Computed values

r2SCAN run on Fr3TeSe in P-6 finished: ε∞ (isotropic average) = 3.977, static refractive index n(0) averaged over directions = 1.994
PBEsol run on FrRb2TaO4 in I-42m, under biaxial strain of +1% in the (001) plane finished: ε∞ (isotropic average) = 2.905, static refractive index n(0) averaged over directions = 1.704, birefringence n∥ − n⊥ relative to the optic axis = 0.001
AK13 run on InSiTe3 in C2/m (remark: doubtful) finished: ε∞ (isotropic average) = 8.669, static refractive index n(0) averaged over directions = 2.944
PBEsol run on BeHgZnSe3 in Imm2 (remark: doubtful) finished: ε∞ (isotropic average) = 8.760, lattice thermal conductivity at 300 K, averaged over x, y and z = 2.480 W/(m K), isotropic average of the lattice thermal conductivity tensor at 300 K in the absence of isotopic disorder = 2.534 W/(m K), static refractive index n(0) averaged over directions = 2.960